First-principles data

Hf<sub>4</sub>Ru<sub>3</sub>Zn [#123], at a pressure of 6 GPa / r2SCAN / cell volume per atom 17 Å³ per atom
beta′-As<sub>2</sub>Te<sub>3</sub>, CB electrons / HSE06 / maximum power factor divided by relaxation time at 300 K 20 ×10¹⁰ W/(m K² s) / maximum power factor divided by relaxation time at 600 K 50 ×10¹⁰ W/(m K² s) / maximum power factor divided by relaxation time at 900 K 72 ×10¹⁰ W/(m K² s)
carlfriesite (CaTe<sub>3</sub>O<sub>8</sub>) / r2SCAN / average phonon frequency of the Ca atoms 209 cm⁻¹ / average phonon frequency of the Te atoms 204 cm⁻¹ / average phonon frequency of the O atoms 437 cm⁻¹
Al<sub>11</sub>O<sub>15</sub>N [#1], C atom occupying an O lattice site, Wyckoff 1a (0.78, 0.74, 0.99), at the chemical potential limit that most favors the defect / r2SCAN with HSE06 band edges / midgap formation energy 3.86 eV